First-principles data

Within vdW-DF-C09, monoclinic ordered MgTe<sub>0.75</sub>Se<sub>0.25</sub> (Cm) (remark: doubtful: it includes the strain energy of another functional's geometry) is found to have a ΔH<sub>f</sub> of -0.94 eV atom⁻¹.